Calculated properties

We ran DFT (r2SCAN) on Al9LaMn2 [P6/mmm, #191] and found that its interband ε2 at 0.5 eV is 45, its interband ε2 at 0.75 eV is 35, its interband ε2 at 1 eV is 30, its interband ε2 at 1.25 eV is 32, its interband ε2 at 1.5 eV is 31 and its interband ε2 at 2 eV is 31.

When CoGaLa2Sb [P4/mmm, #123] is calculated with r2SCAN+rVV10, the interband ε2 at 3 eV is 16 and the interband ε2 at 5 eV is 7.9.